Calculated properties

Pd7Zn (space group I4/mmm) was studied in r2SCAN, where its absorption of a small sphere in water (400 to 700 nm) equals 16 μm²/μm³ and its absorption of a small sphere in water (700 to 1350 nm) equals 3.4 μm²/μm³.
Within r2SCAN, TaNb2Mo2Rh (space group I4mm) (P = 16 GPa) is found to have a density of states within about 0.4 eV of the Fermi level of 0.607 states/eV per atom.
AlCrV2O6 (space group R3) was studied in r2SCAN+U, where its shear modulus equals 94.4 GPa, its Young's modulus equals 249 GPa, its Poisson ratio equals 0.32, its density equals 4.78 g/cm³, its hydrostatic bulk modulus equals 233 GPa and its universal anisotropy index equals 0.31.
Within r2SCAN, ZnInAsTe (space group R3m) is found to have a density of 5.56 g/cm³, an energy above competing phases of 10 meV/atom and a cohesive energy of 2.72 eV/atom.
Ti2Se(100) [Pnnm] deposited on V3Sn(100) [Pm-3n] was studied in r2SCAN+rVV10, where its work of separation equals 2.95 J/m², its shortest distance across equals 2.36 Å and its contact potential equals 0.16 eV.
Mo3Co3Al2 (space group R32) was studied in MACE-MPA-0 (machine-learned potential), where its elastic constant C44 equals 57.09 GPa, its Poisson's ratio (Hill average) equals 0.384, its longitudinal speed of sound in a polycrystal equals 5.880 km/s, its transverse speed of sound in a polycrystal equals 2.554 km/s and its elastic Debye temperature equals 363.0 K.
Within r2SCAN+rVV10, tellurium (space group R-3m) is found to have a plasma frequency of 10.92 eV, a rms Fermi velocity of 16.4 ×10⁵ m/s, a resistivity times mean free path of 6.79 ×10⁻¹⁶ Ω m², a lowest plasma frequency of 10.55 eV, a highest plasma frequency of 11.10 eV and a resistivity times mean free path along best axis of 6.58 ×10⁻¹⁶ Ω m².
Within r2SCAN+U, La5Ti3O12 (space group P21/c) is found to have a density of 6.17 g/cm³ and an energy above competing phases of 97 meV/atom.
Within r2SCAN, a slab model of the (110) surface of PdAuIn2 (around 12 Å in thickness) (remark: doubtful) is found to have a work function of 4.39 eV.
Positive charge carriers (holes) in Mg3PN (space group P4/mbm) was studied in r2SCAN+SOC, where its Seebeck coefficient at 600 K (doping 1e+18 per cm³) equals 586 μV/K, its Seebeck coefficient at 600 K (doping 1e+19 per cm³) equals 389 μV/K, its Seebeck coefficient at 600 K (doping 1e+20 per cm³) equals 202 μV/K and its Seebeck coefficient at 600 K (doping 1e+21 per cm³) equals 83 μV/K.
Within r2SCAN, Y4RhIn12 (space group Im-3m) is found to have a unscreened plasma energy of free electrons of 3.58 eV, a lowest plasmon of 12.29 eV, a plasmonic quality −ε1/ε2 at 633 nm of 0.16, a sunlight absorbed by an opaque piece of 35 %, a daylight through a 10 nm film of 17 % and a mean interband ε2 from 800 to 2500 nm of 51.
Within r2SCAN, Zn6GaAl (space group P4/mmm) (remark: elastically unstable) is found to have an elastic constant (C11) of 156 GPa, an elastic constant (C12) of 52.8 GPa, an elastic constant (C13) of 47.7 GPa, an elastic constant (C33) of 155 GPa, an elastic constant (C44) of -7.4 GPa and an elastic constant (C66) of -2.0 GPa.
Ca2CoI6 (space group P-31m) (P = 1 GPa) was studied in HSE06, where its largest spin moment on one atom equals 2.600 μB.
Cs2Th2S5 (space group Cmce) was studied in r2SCAN+rVV10, where its lowest optical vibration at Γ equals 45 cm⁻¹ and its highest vibration at Γ, with the longitudinal shift equals 328 cm⁻¹.
Ga2Al4P3As3 (space group Pm) (under biaxial strain of -1.5% in the (001) plane) was studied in LDA, where its hole mass (harmonic mean over directions) equals 0.247 m_e.
Zr6Co2N (space group P21/c) was studied in r2SCAN, where its net magnetic moment equals 0.00 μB/atom.